At the DFT (r2SCAN) level, the (101) face of Al2 Ru3 Ti1 (P4/mmm) (11.4 Å thick layer) shows a density of states within about 0.2 eV of the Fermi level of 0.588 states/eV per atom.

According to DFT (r2SCAN), Al1 Mo2 Ru1 (Immm) has a nearest neighbours (Mo–Mo) of 2.61 Å and a nearest neighbours (Ru–Al) of 2.61 Å.